r²SCAN predicts that platinum incorporated on the aluminum sublattice (PtAl) (site 3 of 3) in hexagonal Al<sub>5</sub>W in P6<sub>3</sub>22, #182 (1/30 substitution) has an energy of substitution of -1.19 eV.

PET-OMAD-S+D3(BJ) (machine-learned potential) predicts that silicon incorporated on the lead sublattice (SiPb) in rutile lead dioxide (1/8 substitution) (remark: doubtful) has an energy of substitution of -4.44 eV.

PBEsol predicts that aluminum incorporated on the tantalum sublattice (AlTa) in rhombohedral double perovskite TaBiBa<sub>2</sub>O<sub>6</sub> (1/4 substitution) has an energy of substitution of 3.87 eV.

r²SCAN predicts that tin incorporated on the arsenic sublattice (SnAs) in rhombohedral Cu<sub>4</sub>BaAs<sub>2</sub> in R-3m, #166 (1/8 substitution) has an energy of substitution of 0.97 eV.

HSE06 gives Li substituting for Hg (site 1 of 2) in MgHgSe2 in P1 (1 in 8) (remark: doubtful: it includes the strain energy of another functional's geometry) an energy of substitution of -0.25 eV.

r²SCAN predicts that cadmium incorporated on the molybdenum sublattice (CdMo) in tetragonal MoTaN in P4/nmm, #129 (1/8 substitution) has an energy of substitution of 2.97 eV.